{"compound": "HfTa2WO10", "space_group": "P4mm", "system": "shear strain of +5.4% between the [110] and [001] directions", "method": "DFT-r2SCAN", "lowest Γ-point phonon frequency excluding acoustic modes (imaginary reported as negative) [cm⁻¹]": -32.75}
{"compound": "AgCd2AlTe4", "space_group": "I-42m", "system": "+3% biaxial strain in (001), no Poisson relaxation", "method": "PET-OMAD-S (machine-learned potential)", "lowest Γ-point phonon frequency excluding acoustic modes (imaginary reported as negative) [cm⁻¹]": 40.33}
{"compound": "La4TeSe3At4", "space_group": "Cm", "method": "rVV10", "lowest Γ-point phonon frequency excluding acoustic modes (imaginary reported as negative) [cm⁻¹]": 34.51}
{"compound": "InTe", "space_group": "P-3m1", "method": "rVV10", "lowest Γ-point phonon frequency excluding acoustic modes (imaginary reported as negative) [cm⁻¹]": 31.16}
{"compound": "C5N4", "space_group": "R3c", "system": "pressure: 2 GPa", "method": "HSE06+D3", "lowest Γ-point phonon frequency excluding acoustic modes (imaginary reported as negative) [cm⁻¹]": 73.60}
{"compound": "InY2Ag", "space_group": "P4/mmm", "method": "DFT-PBEsol", "lowest Γ-point phonon frequency excluding acoustic modes (imaginary reported as negative) [cm⁻¹]": 87.08}
{"compound": "Ti6CO2", "space_group": "P-31m", "method": "MACE-MPA-0 (machine-learned potential)", "lowest Γ-point phonon frequency excluding acoustic modes (imaginary reported as negative) [cm⁻¹]": 156.7}
{"compound": "palmierite-type Ba3Nb2O8", "system": "(0001) plane strained biaxially by -1.6%", "method": "DFT-PBEsol", "lowest Γ-point phonon frequency excluding acoustic modes (imaginary reported as negative) [cm⁻¹]": -52.29, "mean clamped-ion dielectric constant": 3.943, "directionally averaged long-wavelength refractive index": 1.986, "birefringence n_∥ − n_⊥ relative to the optic axis": 0.032}